{"compound": "RbCrO3Cl(001) slab", "space_group": "P2_1/c", "system": "O termination above O", "method": "DFT-r2SCAN", "position of filled surface states above the valence band edge [eV]": 0.12, "half the trace of the surface stress tensor (tensile positive) [N/m]": 0.1}
{"compound": "Sr2LaIrO6", "space_group": "R-3", "method": "DFT-r2SCAN", "computed band gap Eg [eV]": 0.00}
{"compound": "ordered W0.5Mo0.5", "space_group": "C2/m", "method": "DFT-r2SCAN", "Drude plasma frequency [eV]": 7.44, "rms band velocity at the Fermi level [×10⁵ m/s]": 8.51, "interconnect figure of merit ρλ [×10⁻¹⁶ Ω m²]": 7.99, "smallest intraband plasma frequency [eV]": 7.30, "largest principal value of ωp [eV]": 7.58, "ρλ along the most favorable axis [×10⁻¹⁶ Ω m²]": 7.58}
{"compound": "K2AgAs", "space_group": "Cmcm", "method": "r2SCAN + SOC", "valence-band spin splitting Δv [meV]": 0.00, "linear spin-splitting coefficient for holes [eV Å]": 0.00, "spin-splitting energy ΔE (CB) [meV]": 0.00, "coefficient α of the linear-in-k spin splitting in the conduction band [eV Å]": 0.00}
{"compound": "Ca16VSi7O32", "space_group": "P1", "method": "DFT-r2SCAN", "ΔHf [eV atom⁻¹]": -3.27}
{"compound": "Ag2CdSiSe2S2(001) slab", "space_group": "C2", "system": "half a layer of Cd termination above Se, from the bulk band edges", "method": "DFT-r2SCAN", "surface EA [eV]": 4.44}
{"compound": "TaNbMo", "space_group": "I4/mmm", "method": "SevenNet-0 (machine-learned potential)", "volume per atom [Å³ per atom]": 17.5}
{"compound": "Mg2Ir12Si7", "space_group": "P-6", "method": "DFT-r2SCAN", "unscreened free-carrier plasma energy ħω_p [eV]": 1.42, "unscreened plasma energy (minimum over polarisation directions) [eV]": 0.91, "energy of the lowest-lying plasmon [eV]": 23.92, "solar absorptivity of the opaque material [%]": 46, "visible light transmission (VLT) through a 10 nm film [%]": 23, "hyperbolic spectral bandwidth Δ(ħω) [eV]": 0.00}
{"compound": "ordered CdTe0.25Se0.5S0.25", "space_group": "I-42m", "method": "DFT-r2SCAN", "r2SCAN-calculated gap in the absence of spin-orbit effects [eV]": 1.13}
{"compound": "ordered Rb1.5Li0.5PaS3", "space_group": "C2/m", "method": "r2SCAN+rVV10", "volume per atom [Å³ per atom]": 27.7}
{"compound": "YZrCu2Ga2", "space_group": "P-6m2", "method": "DFT-r2SCAN", "CIE 1976 lightness": 73, "color coordinate a*": 2, "CIE b*": 1, "chroma C*": 2}
{"compound": "Pb(IO3)2", "space_group": "Pbcn", "method": "r2SCAN+rVV10", "average QTAIM charge of Pb [e]": 1.52, "average QTAIM charge of I [e]": 2.72, "average QTAIM charge of O [e]": -1.16}